Simulation summary

InHf4MgN2 (P-6m2) by r²SCAN => ΔE_f -1.04 eV per atom
ordered Sc0.75In0.25N (Pmmm), biaxially strained by +2.4% in the (010) plane, cell otherwise fixed by HSE12 => computed band-gap energy 2.13 eV
TaSn2 (I4/mcm) by r²SCAN => resistivity–mean free path product along the worst axis 12.9 ×10⁻¹⁶ Ω m²
MnSrF5 (C2/c) by r2SCAN+U shifted to the HSE06 gap => refractive index in the long-wavelength limit 1.46, ε_inf 2.13, real refractive index (589 nm) 1.47, long-wavelength birefringence 0.073, 589 nm birefringence 0.077, ν_d 56
Ag4Ba2GeSb3 (P-4m2) by r2SCAN+rVV10 => N(E_F) including spin-orbit coupling 0.33 per eV per atom
olivine-type Mg2SiS4, P-for-Si substitution by r2SCAN with HSE06 band edges => ZPL energy for hole capture by the -1 charge state 2.29 eV, reorganization energy for hole capture by the q = -1 defect 1.14 eV, mean phonon energy ħω for hole capture at q = -1 20 meV, Huang–Rhys factor (lower bound) for hole capture in the -1 charge state 57.7, ΔE_b (classical, nonradiative hole capture, q = -1) 0.29 eV, photoluminescence peak energy for radiative recombination of a valence-band hole with the defect in charge state -1 1.15 eV
SrPd2As2 (I4/mmm) by r²SCAN => interband imaginary permittivity ε″ at 0.5 eV 47, interband imaginary permittivity ε″ at 0.75 eV 30, interband imaginary permittivity ε″ at 1 eV 29, interband imaginary permittivity ε″ at 1.25 eV 20, interband imaginary permittivity ε″ at 1.5 eV 17, interband imaginary permittivity ε″ at 2 eV 10
Gd2ZnO4 (C2/m) by r2SCAN and HSE06 => max. polar LO freq. 740 cm⁻¹
Ir3Ni2Co (C2/m) by r²SCAN => resistivity–mean free path product along the worst axis 7.56 ×10⁻¹⁶ Ω m², current spin polarisation P 21 %
Cu4PtMg (F-43m) by r²SCAN => average atomic basin volume of magnesium from Bader analysis 5.5 Å^3, average atomic basin volume of platinum from Bader analysis 22.5 Å^3, average atomic basin volume of copper from Bader analysis 12.6 Å^3
Al4Sr (I4/mmm), isolated Fe solute atom by r²SCAN (remark: it replaces Al) => ΔH_soln (at solute saturation) 0.63 eV, ΔV -9.6 Å³ per solute atom, impurity moment μ_imp 2.6 μB
GaCoNi2 (C2/m) by r²SCAN => net spin moment 0.57 Bohr magnetons per atom
ThP7 (P2_12_12_1) by r²SCAN => avg. Bader charge (Th) 2.10 e, avg. Bader charge (P) -0.30 e
Cu4IrLa (Cmmm) by r²SCAN => PDOS(E_F) of lanthanum 5d orbitals per eV per atom of La 0.43, PDOS(E_F) of lanthanum 4f orbitals per eV per atom of La 0.054, PDOS(E_F) of iridium 5d orbitals per eV per atom of Ir 0.35, PDOS(E_F) of copper 3d orbitals per eV per atom of Cu 0.067
SrSiO3 (Pm-3m), O-site vacancy, in the growth limit that most favours this defect by r2SCAN with HSE06 band edges (remark: further charges may be stable) => formation energy at the VBM for charge state +2 -5.16 eV, formation energy at the VBM for charge state +1 -1.83 eV, formation energy at the VBM for charge state 0 1.75 eV
Rh3InSnS2 (R-3m) by r²SCAN => ΔE_f -0.61 eV per atom
glassy Ti0.88Al0.12O1.94 by r2SCAN+rVV10 (remark: a learned potential made the glass) => Cahill–Pohl κ_min at 300 K 1.2 W/m·K, high-temperature minimum thermal conductivity (Cahill model) 1.5 W/m·K, longitudinal speed of sound 6.46 km/s, shear-wave velocity V_S 3.49 km/s
CrCs3Cl7 (P2_1/c) by r²SCAN => magnetic ordering (Curie) temperature 18 K, mean-field ordering temperature 24 K, Weiss temperature θ_W 24 K, spin-wave stiffness 58 meV Å², micromagnetic exchange stiffness 0.14 pJ/m
Ag3SrSe3 (R-3) by r2SCAN+rVV10 => atomic volume 25.0 Å^3/atom
ZrSe3/MoSi2N4 bilayer by r2SCAN+rVV10 with HSE06 band edges => electron barrier from MoSi2N4 into ZrSe3 -0.975 eV
MgZnGeSiAs4 (I-4) by MACE-MPA-0+D3(BJ) (machine-learned potential) => B_0 70 GPa
Hf5Sc (P-62m) by r²SCAN => computed band-gap energy 0.00 eV
andalusite-type Al2GeO5 by r²SCAN => b-axis hole effective mass 2.0 m_e, hole effective mass along the a axis 3.0 m_e, effective hole mass along the crystallographic c axis 11 m_e
P2TeS6 (R3), S-site vacancy, at (0, 0.68, 0.14) on the 9b Wyckoff position by r2SCAN+rVV10 with HSE06 band edges (remark: From another starting structure this defect rearranged the whole cell, so a lower form exists, its energies are upper limits, and its levels may be wrong) => charge-state transition level (2+/0) referenced to the VBM 0.25 eV, charge-state transition level (2+/0) under the CBM 1.75 eV, charge-state transition level (0/-) referenced to the VBM 0.96 eV, charge-state transition level (0/-) under the CBM 1.04 eV, charge-state transition level (-/2-) referenced to the VBM 0.98 eV, charge-state transition level (-/2-) under the CBM 1.01 eV